First-principles data

PET-OMAD-S (machine-learned potential) run on Ga2AlP2As (I-4m2) finished: lowest zone-center optical phonon frequency (negative if imaginary) = 79.22 1/cm, isotropically averaged linear thermal expansion coefficient (TEC) at 300 K = 4.673 ppm/K, Grüneisen parameter at 300 K = 0.604, isobaric heat capacity at 300 K = 132.48 J/(mol K), entropy at 298.15 K = 164.04 J/(mol K)
DFT-PBEsol run on Hf₂Cd (I4/mmm) finished: entropy at 298.15 K = 128.64 J/(mol K)
PBEsol, quasi-harmonic to first order, at constant pressure run on NaHgBi (F4̄3m) finished: Cp at 300 K (PBEsol) = 76.2 J/(mol K)
PET-MAD, harmonic, on a structure that the potential relaxed and DFT didn't run on Rh4SnB2 (I4/mcm), element: Sn finished: upper-to-lower edge frequency ratio of the lowest phonon band gap (machine-learning potential, 1 if no gap) = 1.34, zero-point energy from a machine-learned potential = 48.3 meV per atom, vibrational entropy at 298 K by a learned potential = 185.5 J/(mol K), tin phonon band centre from a machine-learned interatomic potential = 170 1/cm, MLIP-predicted mean force constant ⟨k⟩ of Sn atoms = 237 N/m, rms displacement of Sn along one axis at 0 K from a machine-learned potential = 0.0328 Å
PET-OMAD, quasi-harmonic to first order, at constant pressure (on a structure that the potential relaxed and DFT didn't) run on WSbO5F (Cc) finished: heat capacity at constant pressure at 300 K by a learned potential = 149.6 J/(mol K)
DFT-PBEsol run on SrHgO2 (R-3m) finished: entropy at 298.15 K = 125.12 J/(mol K)
a learned potential, quasi-harmonic to first order, at constant pressure, on a structure that the potential relaxed and DFT didn't run on Ba₂Au₁₇ (R3̄m) finished: heat capacity at constant pressure at 300 K by a learned potential = 481 J/(mol K)
PET-OMAD-S (machine-learned potential) run on ScGaN2 (R-3m) finished: entropy at 298.15 K = 71.72 J/(mol K)